Zr6In2N (Fm-3m)
functional: r2SCAN
remark: the magnetic order is undecided
total spin moment: 1.0 μB per formula unit

Mn2FeNbO6 (R3)
functional: r2SCAN+U
total spin moment: 0.00 μB per formula unit

Ho3HgN (Cmcm)
functional: r2SCAN
remark: 4f moments left out
total spin moment: 0.78 μB per formula unit

Mg2Zn2GaAsSe4 (R3m)
functional: r2SCAN
total spin moment: 0.00 μB per formula unit

Li3Zn3PTe3 (Cmc2_1)
functional: HSE06
total spin moment: 0.00 μB per formula unit

HfZr2Al (P4/mmm)
functional: r2SCAN
total spin moment: 0.00 μB per formula unit

infinite-layer LaNiO2
functional: PBEsol
remark: doubtful
total spin moment: 0.10 μB per formula unit

InGaN2 (Pna2_1)
functional: r2SCAN
total spin moment: 0.00 μB per formula unit

NdAu2Ge2 (I4/mmm)
functional: rSCAN
remark: other calculations of this phase find no net moment
total spin moment: 3.33 μB per formula unit

CaAlGe3 (R3m)
functional: r2SCAN
total spin moment: 0.00 μB per formula unit

BaZnSbF (P4/nmm)
functional: r2SCAN
total spin moment: 0.00 μB per formula unit

Sr2FeAuS4 (C2/c)
functional: r2SCAN
total spin moment: 0.00 μB per formula unit

VAu4 (I4/m)
functional: r2SCAN
total spin moment: 0.00 μB per formula unit

La2MnAlO6 (R-3)
functional: r2SCAN
remark: another spin order may be lower
total spin moment: 4.0 μB per formula unit

Sc4RhCo2Cd (R-3m)
functional: r2SCAN+rVV10
remark: another spin order may be lower
total spin moment: 1.39 μB per formula unit

TaH2 (P-3m1)
functional: r2SCAN
total spin moment: 0.00 μB per formula unit

SrMg2P2 (P-3m1)
functional: r2SCAN+rVV10
total spin moment: 0.00 μB per formula unit

Hf5Sn3 (P6_3/mcm)
functional: r2SCAN
total spin moment: 0.00 μB per formula unit

Sr2Au2Sn (Immm)
functional: r2SCAN
total spin moment: 0.00 μB per formula unit

Hf3ZrN4 (Pm-3m)
functional: r2SCAN
total spin moment: 0.00 μB per formula unit

HfCoIr (Imma)
functional: r2SCAN
total spin moment: 1.8 μB per formula unit

KAcSiS4 (P2_1/m)
functional: HSEsol
total spin moment: 0.00 μB per formula unit

VFe2ScN (P4/mmm)
functional: r2SCAN
remark: another spin order may be lower
total spin moment: 1.11 μB per formula unit

RhGa6 (Ccce)
functional: PBEsol
total spin moment: 0.00 μB per formula unit

Na2RuONCl5 (Pmn21)
functional: r2SCANh
total spin moment: 0.00 μB per formula unit

WAl2C2 (P-6m2)
functional: r2SCAN
total spin moment: 0.00 μB per formula unit

Cs3Mo2F9 (R3m)
functional: r2SCAN
total spin moment: 0.00 μB per formula unit

Ru2Co4Ni (R3m)
functional: PBEsol
remark: another spin order may be lower
total spin moment: 6.05 μB per formula unit

LuZnIn (P-62m)
functional: r2SCAN
total spin moment: 0.00 μB per formula unit

HoCoNi2Be2 (Cmmm)
functional: r2SCAN
remark: 4f moments left out
total spin moment: 0.00 μB per formula unit

TaNbCH (P3m1)
functional: r2SCAN
total spin moment: 0.00 μB per formula unit

Ba7Tl3O2 (Cmmm)
functional: r2SCAN+rVV10
total spin moment: 0.54 μB per formula unit